DFT results

Formula  Symmetry  Theory  Remark  Result  experimental value
monoclinic TiGe$_2$O$_6$  #15  r²SCAN  -  bulk modulus K 95 GPa  -
amorphous aluminum silicon boron oxynitride (Si/(Al+Si+B) = 0.29, B/(Al+Si+B) = 0.2, N/(N+O) = 0.11)  -  r2SCAN+rVV10  a learned potential made the glass  density 2.628 g/cm^3; Young's modulus 105.740 GPa; average cation coordination number 3.962; mean bond length 1.694 Å; ΔE$_f$ -2.734 eV per atom  -
trigonal Li$_2$ZrF$_6$  -  r²SCAN  -  elastic tensor component C$_{11}$ 109 GPa; elastic tensor component C$_{12}$ 33.1 GPa; elastic tensor component C$_{13}$ 47.2 GPa; elastic tensor component C$_{33}$ 126 GPa; elastic tensor component C$_{44}$ 52.7 GPa; elastic tensor component C$_{15}$ -10.2 GPa  -
Ag2CdSnSe2S2  Pm  r²SCAN  -  V/N 26.4 A^3/atom  -
monoclinic Ba$_2$CuZnMn$_2$F$_{14}$  #15  r2SCAN+U  -  effective valence band density of states (300 K) 1e+21 cm⁻³; separation of the two highest valence bands in the VBM spin channel 0.00 eV; absolute energy difference between the majority- and minority-spin VBMs 0.91 eV  -
rhombohedral scandium chromium nitride ScCrN$_2$  #166  r²SCAN  -  scandium phonon band centre 299 cm-1; chromium phonon band centre 271 cm-1; nitrogen phonon band centre 537 cm-1  -
cubic Nb$_3$Ir intermetallic  #223  PBEsol + SOC  -  EPC constant λ 0.74; proportion of the total e-ph coupling strength λ carried by the three lowest-lying branches 10 %; T$_c$ 6.4 K; T$_c$^aniso 7.4 K; critical temperature T$_c$ estimated with McMillan's equation 6.7 K; Allen–Dynes T$_c$ 6.9 K  superconducting temperature 1.76 K (A15)
trigonal yttrium gallium neptunium oxide YGaNpO$_6$  #163  r2SCAN shifted to the HSE06 gap  -  index of refraction at 589 nm for light polarized perpendicular to the c-axis 2.15; refractive index n in the crystallographic c direction at λ = 589 nm 2.03  -
triclinic magnesium manganese vanadium oxide Mg$_7$Mn$_2$V$_3$O$_{12}$  #2  r2SCAN+U  -  bulk modulus K 170 GPa  -
hexagonal scandium rhodium germanide ScRh$_3$Ge$_2$  #194  r²SCAN  -  minimum Rh–Ge interatomic distance 2.47 Å; minimum Sc–Rh interatomic distance 2.86 Å  -
tetragonal beryllium zinc tin arsenide BeZnSn$_2$As$_4$  #121  r²SCAN  -  convex hull distance ΔE$_{hull}$ 4 meV atom⁻¹; cohesive energy (E$_{coh}$) 3.16 eV per atom; density 5.35 g/cm^3; spin-orbit-corrected formation energy per atom -0.252 eV per atom  -
tetragonal YSc(AsO$_4$)$_2$  #119  r²SCAN  signs depend on the cell's orientation  piezoelectric charge coefficient d15 3.7 pC/N; piezoelectric charge coefficient d31 0.0 pC/N  -
orthorhombic Ag$_2$CdGeTe$_2$Se$_2$  #42  r2SCAN+rVV10  -  N(E$_F$) including spin-orbit coupling 0.00 per eV per atom  -
tetragonal lanthanum palladium gold germanide La$_2$Pd$_4$AuGe$_3$  #115  r²SCAN  -  imaginary dielectric function ε$_2$ (interband only) at 3 eV 8.6; imaginary dielectric function ε$_2$ (interband only) at 5 eV 7.2  -
amorphous Ge6Se74Te20  -  r2SCAN+rVV10  a learned potential made the glass; its conductivities tend to be high  Cahill-Watson-Pohl minimum thermal conductivity at room temperature 0.24 W/m·K; Cahill-Pohl minimum thermal conductivity at high temperature 0.24 W/m·K; longitudinal wave velocity 2.09 km/s; transverse sound velocity 1.10 km/s  -
cubic HfCrCo$_4$ intermetallic  #216  r²SCAN  -  volume-specific absorption cross-section σ$_{abs}$/V of a small sphere in H₂O (400–700 nm) 14 μm²/μm³; volume-specific absorption cross-section σ$_{abs}$/V of a small sphere in H₂O (700–1350 nm) 3.6 μm²/μm³  -